Simulation summary

crystal; symmetry; method; result
ThNi₂Zn; R3̄m, No. 166; r²SCAN; "number of 3d electrons per zinc atom in filled states 9.9; occupied Zn 3d band centre relative to EF -7.44 eV"
RbInS₂; I4/mcm, No. 140; r2SCAN+rVV10; "number of 4p electrons per rubidium atom in filled states 6.0; VBM-referenced center of mass of the occupied Rb 4p partial DOS -9.98 eV; number of 5s electrons per indium atom in filled states 0.9; VBM-referenced center of mass of the occupied In 5s partial DOS -5.45 eV; number of 5p electrons per indium atom in filled states 1.5; number of 3p electrons per sulfur atom in filled states 4.9"
Ag₅InSn; P4/mmm, No. 123; r²SCAN; "number of 5s electrons per tin atom in filled states 1.6; occupied Sn 5s band centre relative to EF -7.61 eV; number of 5p electrons per tin atom in filled states 3.2; occupied Sn 5p band centre relative to EF -2.88 eV"
La₁₂Ni₅Sn; Immm, No. 71; r²SCAN; "number of 5d electrons per lanthanum atom in filled states 2.3; occupied La 5d band centre relative to EF -1.53 eV; number of 4f electrons per lanthanum atom in filled states 0.2; occupied La 4f band centre relative to EF -1.40 eV; number of 3d electrons per nickel atom in filled states 8.8; occupied Ni 3d band centre relative to EF -2.16 eV"
CaAl₆; P4/nbm, No. 125; r²SCAN; "number of 3p electrons per aluminum atom in filled states 2.2; occupied Al 3p band centre relative to EF -3.28 eV"
NaPuO3; Pnma; r2SCAN+U; "number of 6d electrons per plutonium atom in filled states 1.5; VBM-referenced center of mass of the occupied Pu 6d partial DOS -3.65 eV; number of 5f electrons per plutonium atom in filled states 4.6; VBM-referenced center of mass of the occupied Pu 5f partial DOS -2.07 eV; number of 2p electrons per oxygen atom in filled states 4.7; VBM-referenced center of mass of the occupied O 2p partial DOS -2.67 eV"
Ca5Mg2Zn2Ga; P4/mbm; r²SCAN; "number of 3d electrons per zinc atom in filled states 10; occupied Zn 3d band centre relative to EF -7.46 eV; number of 4s electrons per gallium atom in filled states 1.7; occupied Ga 4s band centre relative to EF -5.89 eV; number of 4p electrons per gallium atom in filled states 3.5; occupied Ga 4p band centre relative to EF -1.29 eV"
La₆TcI₁₀; P1̄, No. 2; r2SCAN+rVV10; "number of 5d electrons per lanthanum atom in filled states 2.0; VBM-referenced center of mass of the occupied La 5d partial DOS -2.66 eV; number of 4f electrons per lanthanum atom in filled states 0.2; VBM-referenced center of mass of the occupied La 4f partial DOS -2.01 eV; number of 4d electrons per technetium atom in filled states 6.2; VBM-referenced center of mass of the occupied Tc 4d partial DOS -1.37 eV"
Nb₄Mo₂Sn₃C₃; C2/c, No. 15; r²SCAN; "number of 5p electrons per tin atom in filled states 2.7; occupied Sn 5p band centre relative to EF -3.81 eV; number of 2p electrons per carbon atom in filled states 3.1; occupied C 2p band centre relative to EF -5.02 eV"
Rb₂PtI₄Cl₂; C2/m, No. 12; r2SCAN+rVV10; "number of 4p electrons per rubidium atom in filled states 6.0; VBM-referenced center of mass of the occupied Rb 4p partial DOS -10.03 eV; number of 5d electrons per platinum atom in filled states 8.4; VBM-referenced center of mass of the occupied Pt 5d partial DOS -3.79 eV; number of 5p electrons per iodine atom in filled states 5.3; VBM-referenced center of mass of the occupied I 5p partial DOS -1.69 eV"
Ti₄MoTe₄; I4/m, No. 87; r²SCAN; "number of 5p electrons per tellurium atom in filled states 4.5; occupied Te 5p band centre relative to EF -4.05 eV"
Ti₂Ga; P6₃/mmc, No. 194; r²SCAN; "number of 3d electrons per titanium atom in filled states 2.9; occupied Ti 3d band centre relative to EF -1.32 eV; number of 4s electrons per gallium atom in filled states 1.2; occupied Ga 4s band centre relative to EF -6.80 eV; number of 4p electrons per gallium atom in filled states 2.7; occupied Ga 4p band centre relative to EF -2.38 eV"
Zr₂CoZn₃; R3̄m, No. 166; r²SCAN; "number of 4d electrons per zirconium atom in filled states 3.5; occupied Zr 4d band centre relative to EF -1.69 eV; number of 3d electrons per cobalt atom in filled states 7.8; occupied Co 3d band centre relative to EF -2.35 eV; number of 3d electrons per zinc atom in filled states 9.9; occupied Zn 3d band centre relative to EF -7.31 eV"
Dy₃CuSnSe₇; P6₃, No. 173; r²SCAN; "number of 5d electrons per dysprosium atom in filled states 1.8; number of 3d electrons per copper atom in filled states 9.7; VBM-referenced center of mass of the occupied Cu 3d partial DOS -1.71 eV; number of 5s electrons per tin atom in filled states 1.3; VBM-referenced center of mass of the occupied Sn 5s partial DOS -8.23 eV; number of 5p electrons per tin atom in filled states 2.0"
In2UBr4Cl2; C2/m; r2SCAN+U; "number of 5s electrons per indium atom in filled states 1.9; VBM-referenced center of mass of the occupied In 5s partial DOS -2.12 eV; number of 5p electrons per indium atom in filled states 0.7; number of 6d electrons per uranium atom in filled states 2.2; number of 5f electrons per uranium atom in filled states 2.8; VBM-referenced center of mass of the occupied U 5f partial DOS -0.78 eV"
Sr2Mn2O4Se; Pnma; r²SCAN; "number of 3d electrons per manganese atom in filled states 5.0; VBM-referenced center of mass of the occupied Mn 3d partial DOS -3.25 eV; number of 2p electrons per oxygen atom in filled states 5.1; VBM-referenced center of mass of the occupied O 2p partial DOS -3.87 eV; number of 4p electrons per selenium atom in filled states 5.2; VBM-referenced center of mass of the occupied Se 4p partial DOS -1.89 eV"